First-principles data

compound, space group, case, theory, remark, result, expt.
hexagonal CrTiAs, "P-62m, hexagonal", "double counting: fixed, kelvin: 600", "PBEsol+DMFT at 600 K with a fixed double counting, paramagnetic", -, theoretical paramagnetic-phase band gap from dynamical mean-field theory 0.0 eV; m*/m_band (DMFT) 1.40; coefficient of the T-linear electronic heat capacity per formula unit in DMFT 5.7 mJ/(mol K²); largest screened local moment along one axis from paramagnetic DMFT 0.30 μB; largest equal-time local moment along one axis in DMFT 1.99 μB, -
Mn2VGe, I4/mmm, "double counting: fixed, bands: pbesol, kelvin: 600", "PBEsol+DMFT at 600 K with a fixed double counting, paramagnetic", -, theoretical paramagnetic-phase band gap from dynamical mean-field theory 0.0 eV; DMFT persistent local moment 2.24 μB; largest equal-time local moment along one axis in DMFT 2.88 μB, -
Ti5CuSb3, P63/mcm, -, "PBEsol+DMFT at 600 K with a fixed double counting, paramagnetic", -, theoretical paramagnetic-phase band gap from dynamical mean-field theory 0.0 eV; m*/m_band (DMFT) 1.25; coefficient of the T-linear electronic heat capacity per formula unit in DMFT 14.5 mJ/(mol K²); largest equal-time local moment along one axis in DMFT 1.70 μB; largest screened local moment along one axis from paramagnetic DMFT 0.18 μB, -
L10 NiFe, "P4/mmm, tetragonal", -, "r²SCAN+DMFT at 600 K with a fixed double counting, paramagnetic", -, theoretical paramagnetic-phase band gap from dynamical mean-field theory 0.0 eV; largest equal-time local moment along one axis in DMFT 2.47 μB; largest screened local moment along one axis from paramagnetic DMFT 2.00 μB, -
hexagonal Sn6Mn6Tm, "P6/mmm, hexagonal", -, "PBEsol+DMFT at 600 K with a fixed double counting, paramagnetic", 4f levels left out; 4f moments left out, theoretical paramagnetic-phase band gap from dynamical mean-field theory 0.0 eV; largest equal-time local moment along one axis in DMFT 3.33 μB; largest screened local moment along one axis from paramagnetic DMFT 3.05 μB, -
cubic SnTaTi2, "Fm-3m, cubic", "double counting: fixed, bands: r2scan, kelvin: 600", "r²SCAN+DMFT at 600 K with a fixed double counting, paramagnetic", -, theoretical paramagnetic-phase band gap from dynamical mean-field theory 0.0 eV; m*/m_band (DMFT) 1.13; coefficient of the T-linear electronic heat capacity per formula unit in DMFT 8.4 mJ/(mol K²); DMFT persistent local moment 0.08 μB; instantaneous local moment from dynamical mean-field theory 1.613 μB, -
cubic Pd3S4, "Fd-3m, cubic", -, "PBEsol+DMFT at 600 K with a fixed double counting, paramagnetic", -, theoretical paramagnetic-phase band gap from dynamical mean-field theory 0.0 eV; m*/m_band (DMFT) 1.07; coefficient of the T-linear electronic heat capacity per formula unit in DMFT 5.4 mJ/(mol K²); largest equal-time local moment along one axis in DMFT 1.01 μB; largest screened local moment along one axis from paramagnetic DMFT 0.04 μB, -
L12 Pd3Fe, -, -, "r²SCAN+DMFT at 600 K with a fixed double counting, paramagnetic", -, theoretical paramagnetic-phase band gap from dynamical mean-field theory 0.0 eV; largest equal-time local moment along one axis in DMFT 3.16 μB; largest screened local moment along one axis from paramagnetic DMFT 3.04 μB, "band gap = 0 eV (a metal, no gap)"
tetragonal CrGe2, "P4/mmm, tetragonal", "double counting: fixed, bands: pbesol, kelvin: 600", "PBEsol+DMFT at 600 K with a fixed double counting, paramagnetic", -, theoretical paramagnetic-phase band gap from dynamical mean-field theory 0.0 eV; largest screened local moment along one axis from paramagnetic DMFT 1.80 μB; largest equal-time local moment along one axis in DMFT 2.62 μB, -
trigonal Sn9Ni3Co9Zr8Sc, "P31m, trigonal", -, "r²SCAN+DMFT at 600 K with a fixed double counting, paramagnetic", -, theoretical paramagnetic-phase band gap from dynamical mean-field theory 0.0 eV; largest equal-time local moment along one axis in DMFT 1.46 μB; largest screened local moment along one axis from paramagnetic DMFT 0.59 μB, -
orthorhombic Ti4Ni2La3Ca5N12, "Amm2, orthorhombic", "double counting: fixed, bands: pbesol, kelvin: 600", "PBEsol+DMFT at 600 K with a fixed double counting, paramagnetic", -, theoretical paramagnetic-phase band gap from dynamical mean-field theory 0.0 eV; m*/m_band (DMFT) 2.06; coefficient of the T-linear electronic heat capacity per formula unit in DMFT 63.7 mJ/(mol K²); largest screened local moment along one axis from paramagnetic DMFT 0.49 μB; largest equal-time local moment along one axis in DMFT 1.10 μB, -
Ti5NiSb3, P63/mcm, -, "r²SCAN+DMFT at 600 K with a fixed double counting, paramagnetic", -, theoretical paramagnetic-phase band gap from dynamical mean-field theory 0.0 eV; m*/m_band (DMFT) 1.24; coefficient of the T-linear electronic heat capacity per formula unit in DMFT 19.0 mJ/(mol K²); largest equal-time local moment along one axis in DMFT 1.64 μB; largest screened local moment along one axis from paramagnetic DMFT 0.15 μB, -
cubic MnMoTi2, "Fm-3m, cubic", "double counting: fixed, bands: r2scan, kelvin: 600", "r²SCAN+DMFT at 600 K with a fixed double counting, paramagnetic", -, theoretical paramagnetic-phase band gap from dynamical mean-field theory 0.0 eV; DMFT persistent local moment 1.34 μB; instantaneous local moment from dynamical mean-field theory 2.36 μB, -
monoclinic Bi2Pb2Pd5CoSe4, "C2, monoclinic", "double counting: fixed, bands: pbesol, kelvin: 600", "PBEsol+DMFT at 600 K with a fixed double counting, paramagnetic", -, theoretical paramagnetic-phase band gap from dynamical mean-field theory 0.0 eV; m*/m_band (DMFT) 1.40; coefficient of the T-linear electronic heat capacity per formula unit in DMFT 14.5 mJ/(mol K²); largest screened local moment along one axis from paramagnetic DMFT 0.52 μB; largest equal-time local moment along one axis in DMFT 1.45 μB, -
hexagonal AlMn3Hf2, "P6_3/mmc, hexagonal", "j: 0.6, double counting: fixed, bands: pbesol, kelvin: 600", "PBEsol+DMFT at 600 K with J = 0.6 eV and a fixed double counting, paramagnetic", -, theoretical paramagnetic-phase band gap from dynamical mean-field theory 0.0 eV; m*/m_band (DMFT) 1.70; coefficient of the T-linear electronic heat capacity per formula unit in DMFT 22.5 mJ/(mol K²); largest screened local moment along one axis from paramagnetic DMFT 0.72 μB; largest equal-time local moment along one axis in DMFT 2.12 μB, -
cubic AlRuMnTi, "F-43m, cubic", "j: 0.7, double counting: fixed, bands: pbesol, kelvin: 600", "PBEsol+DMFT at 600 K with J = 0.7 eV and a fixed double counting, paramagnetic", -, theoretical paramagnetic-phase band gap from dynamical mean-field theory 0.0 eV; largest screened local moment along one axis from paramagnetic DMFT 2.00 μB; largest equal-time local moment along one axis in DMFT 2.60 μB, -
tetragonal MnW3Si8, "P4/mmm, tetragonal", "double counting: fixed, bands: r2scan, kelvin: 600", "r²SCAN+DMFT at 600 K with a fixed double counting, paramagnetic", -, theoretical paramagnetic-phase band gap from dynamical mean-field theory 0.0 eV; DMFT persistent local moment 0.56 μB; instantaneous local moment from dynamical mean-field theory 1.86 μB, -
cubic CdCu6O8, "Fm-3m, cubic", "double counting: following, bands: pbesol, kelvin: 600", "PBEsol+DMFT at 600 K, paramagnetic", -, theoretical paramagnetic-phase band gap from dynamical mean-field theory 0.0 eV; m*/m_band (DMFT) 2.56; coefficient of the T-linear electronic heat capacity per formula unit in DMFT 42.7 mJ/(mol K²); largest screened local moment along one axis from paramagnetic DMFT 0.35 μB; largest equal-time local moment along one axis in DMFT 0.87 μB, -
monoclinic VTi3Ca3SrN8, "P2_1/m, monoclinic", "double counting: following, bands: r2scan, kelvin: 600", "r²SCAN+DMFT at 600 K, paramagnetic", -, theoretical paramagnetic-phase band gap from dynamical mean-field theory 0.0 eV; largest screened local moment along one axis from paramagnetic DMFT 0.63 μB; largest equal-time local moment along one axis in DMFT 1.66 μB, -
hexagonal TaCr3S8, "P-6m2, hexagonal", "double counting: fixed, bands: pbesol, kelvin: 600", "PBEsol+DMFT at 600 K with a fixed double counting, paramagnetic", -, theoretical paramagnetic-phase band gap from dynamical mean-field theory 0.0 eV; m*/m_band (DMFT) 1.19; coefficient of the T-linear electronic heat capacity per formula unit in DMFT 8.7 mJ/(mol K²); DMFT persistent local moment 0.38 μB; largest equal-time local moment along one axis in DMFT 2.06 μB, -
monoclinic NiMnSi2, "P2_1, monoclinic", "double counting: fixed, bands: r2scan, kelvin: 600", "r²SCAN+DMFT at 600 K with a fixed double counting, paramagnetic", -, theoretical paramagnetic-phase band gap from dynamical mean-field theory 0.0 eV; largest screened local moment along one axis from paramagnetic DMFT 0.62 μB; largest equal-time local moment along one axis in DMFT 1.89 μB, -
orthorhombic Co2ReWB2, "Pmn2_1, orthorhombic", "double counting: fixed, bands: r2scan, kelvin: 600", "r²SCAN+DMFT at 600 K with a fixed double counting, paramagnetic", -, theoretical paramagnetic-phase band gap from dynamical mean-field theory 0.0 eV; m*/m_band (DMFT) 1.17; coefficient of the T-linear electronic heat capacity per formula unit in DMFT 7.0 mJ/(mol K²); largest screened local moment along one axis from paramagnetic DMFT 0.08 μB; largest equal-time local moment along one axis in DMFT 1.39 μB, -
orthorhombic Co3La2, "Cmce, orthorhombic", "double counting: fixed, bands: pbesol, kelvin: 600", "PBEsol+DMFT at 600 K with a fixed double counting, paramagnetic", -, theoretical paramagnetic-phase band gap from dynamical mean-field theory 0.0 eV; m*/m_band (DMFT) 2.10; coefficient of the T-linear electronic heat capacity per formula unit in DMFT 62.0 mJ/(mol K²); largest screened local moment along one axis from paramagnetic DMFT 0.63 μB; largest equal-time local moment along one axis in DMFT 1.57 μB, -
tetragonal AgPd2Ni, "P4/mmm, tetragonal", "double counting: fixed, bands: pbesol, kelvin: 600", "PBEsol+DMFT at 600 K with a fixed double counting, paramagnetic", -, theoretical paramagnetic-phase band gap from dynamical mean-field theory 0.0 eV; largest screened local moment along one axis from paramagnetic DMFT 0.70 μB; largest equal-time local moment along one axis in DMFT 1.07 μB, -
L10 CrPt, P4/mmm, -, "PBEsol+DMFT at 600 K with a fixed double counting, paramagnetic", -, theoretical paramagnetic-phase band gap from dynamical mean-field theory 0.0 eV; instantaneous local moment from dynamical mean-field theory 3.797 μB; DMFT persistent local moment 3.56 μB, -
hexagonal WNb7Ti2Te4Se12, "P-6m2, hexagonal", "double counting: fixed, kelvin: 600", "PBEsol+DMFT at 600 K with a fixed double counting, paramagnetic", -, theoretical paramagnetic-phase band gap from dynamical mean-field theory 0.0 eV; m*/m_band (DMFT) 2.70; coefficient of the T-linear electronic heat capacity per formula unit in DMFT 160.4 mJ/(mol K²); largest screened local moment along one axis from paramagnetic DMFT 1.00 μB; largest equal-time local moment along one axis in DMFT 1.72 μB, -
tetragonal Al6Mn6NbSi8, "I4/mmm, tetragonal", "double counting: fixed, bands: pbesol, kelvin: 600", "PBEsol+DMFT at 600 K with a fixed double counting, paramagnetic", -, theoretical paramagnetic-phase band gap from dynamical mean-field theory 0.0 eV; m*/m_band (DMFT) 1.17; coefficient of the T-linear electronic heat capacity per formula unit in DMFT 4.6 mJ/(mol K²); largest screened local moment along one axis from paramagnetic DMFT 0.10 μB; largest equal-time local moment along one axis in DMFT 1.76 μB, -
Mn2NbSn, Fm-3m, "j: 0.84, double counting: fixed, bands: r2scan, kelvin: 600", "r²SCAN+DMFT at 600 K with J = 0.84 eV and a fixed double counting, paramagnetic", -, theoretical paramagnetic-phase band gap from dynamical mean-field theory 0.0 eV; largest screened local moment along one axis from paramagnetic DMFT 1.75 μB; largest equal-time local moment along one axis in DMFT 2.62 μB, -
orthorhombic TlNbTi2, "Cmcm, orthorhombic", "double counting: fixed, bands: pbesol, kelvin: 600", "PBEsol+DMFT at 600 K with a fixed double counting, paramagnetic", -, theoretical paramagnetic-phase band gap from dynamical mean-field theory 0.0 eV; m*/m_band (DMFT) 1.22; coefficient of the T-linear electronic heat capacity per formula unit in DMFT 12.0 mJ/(mol K²); largest screened local moment along one axis from paramagnetic DMFT 0.21 μB; largest equal-time local moment along one axis in DMFT 1.74 μB, -
Ca3Fe2B4C4As2, C2, "double counting: fixed, bands: pbesol, kelvin: 600", "PBEsol+DMFT at 600 K with a fixed double counting, paramagnetic", -, theoretical paramagnetic-phase band gap from dynamical mean-field theory 0.0 eV; m*/m_band (DMFT) 3.62; coefficient of the T-linear electronic heat capacity per formula unit in DMFT 47.8 mJ/(mol K²); largest screened local moment along one axis from paramagnetic DMFT 1.55 μB; largest equal-time local moment along one axis in DMFT 2.26 μB, -
La2FeTiPN3, P4/nmm, "double counting: fixed, bands: pbesol, kelvin: 600", "PBEsol+DMFT at 600 K with a fixed double counting, paramagnetic", -, theoretical paramagnetic-phase band gap from dynamical mean-field theory 0.0 eV; m*/m_band (DMFT) 1.68; coefficient of the T-linear electronic heat capacity per formula unit in DMFT 10.9 mJ/(mol K²); largest screened local moment along one axis from paramagnetic DMFT 0.64 μB; largest equal-time local moment along one axis in DMFT 1.93 μB, -
monoclinic IrNi3Sb8, "P2/m, monoclinic", -, "r²SCAN+DMFT at 600 K with a fixed double counting, paramagnetic", -, theoretical paramagnetic-phase band gap from dynamical mean-field theory 0.0 eV; m*/m_band (DMFT) 1.08; largest equal-time local moment along one axis in DMFT 0.99 μB; largest screened local moment along one axis from paramagnetic DMFT 0.05 μB, -